Simulation summary

Crystal; Space group; Theory; Remark; Result
rhombohedral AgBa₂O₂F; R3̄m; optB86b-vdW; -; "volume of the conventional unit cell (hexagonal axes) 401.8 Å³; number of formula units Z 3"
orthorhombic FeMnNb; Imma; r2SCAN meta-GGA; -; volume of the conventional unit cell (Z = 4) 152.1 Å³
orthorhombic InZnLiAsP; Pmm2; r2SCAN meta-GGA; -; volume of the conventional unit cell (Z = 1) 102.9 Å³
Ho6BeS5; C2/m; r2SCAN meta-GGA; -; "volume of the conventional unit cell 502.3 Å³; number of atoms in the cell 24; volume per atom 20.93 Å³"
monoclinic Ti₃Bi₄O₁₂; -; r²SCANh; -; "volume of the conventional unit cell 486.4 Å³; number of atoms in the cell 38; volume per atom 12.80 Å³"
wurtzite CdS; P63mc; HSE06+D3; -; volume of the conventional unit cell (Z = 2) 98.04 Å³
orthorhombic MnNaF₄; Cmm2; r²SCAN+U; -; volume of the conventional unit cell (Z = 6) 468.4 Å³
orthorhombic Cu₂BaTe₂; Pnma; r²SCAN+rVV10; -; volume of the conventional unit cell (20 atoms) 506.6 Å³
hexagonal Co₃Zr₃Ge₂Si; P6̄; DFT (PBEsol); -; "volume of the conventional unit cell 133.3 Å³; number of atoms in the cell 9"
monoclinic GeCSi₂O₈; C2; DFT (PBE); -; volume of the conventional unit cell (24 atoms) 296.9 Å³
rhombohedral AlIn₂ScN₄; R3̄m; DFT-LDA; -; "volume of the conventional unit cell (hexagonal axes) 264.6 Å³; number of formula units Z 3; volume per atom 11.03 Å³"
rhombohedral InAgS₂; R3̄m; r²SCAN+rVV10; -; "volume of the conventional unit cell (hexagonal axes, Z = 3) 235.6 Å³; volume per atom 19.63 Å³"
isoferroplatinum (FePt₃); -; DFT (PBEsol); not the ground state; volume of the conventional unit cell (4 atoms) 57.30 Å³
tetragonal Ga₄Ni₅Mn; P4/mmm; MACE-MPA-0 (machine-learned potential); -; volume of the conventional unit cell (10 atoms) 124.9 Å³
tetragonal NiCo₅Ir; I4mm; MACE-MPA-0 (machine-learned potential); -; "volume of the conventional unit cell (14 atoms) 162.3 Å³; volume per atom 11.59 Å³"
tetragonal Al₂Mn; I4/mmm; r2SCAN meta-GGA; -; "volume of the conventional unit cell 84.78 Å³; number of formula units Z 2"
litharge (PbO); -; vdW-DF-cx; -; volume of the conventional unit cell (4 atoms) 81.66 Å³
tetragonal NbNaO₃; P4mm; r2SCAN meta-GGA; -; volume of the conventional unit cell (5 atoms) 62.25 Å³
monoclinic Y₆N₂H₄As₅; C2/m; r²SCAN+D4; -; "volume of the conventional unit cell 647.7 Å³; number of atoms in the cell 34"
monoclinic Y₂LiKGe₂S₆; P2₁/m; r²SCAN+rVV10; -; "volume of the conventional unit cell (24 atoms) 583.0 Å³; volume per atom 24.29 Å³"
SrGeH6; Fm-3m; r2SCAN meta-GGA; -; "volume of the conventional unit cell 521.0 Å³; number of formula units Z 4; volume per atom 16.28 Å³"
tetragonal Al₂GaN₃; I4̄m2; DFT (PBEsol); -; "volume of the conventional unit cell 129.5 Å³; number of atoms in the cell 12"
triclinic K₃Gd(C₂O₄)₃·3H₂O; P1̄; r²SCAN+rVV10; -; "volume of the conventional unit cell 726.6 Å³; number of formula units Z 2"
Sc8Bi3SbS4; Fmm2; PET-OMAD-S (machine-learned potential); -; "volume of the conventional unit cell 1383 Å³; number of formula units Z 4"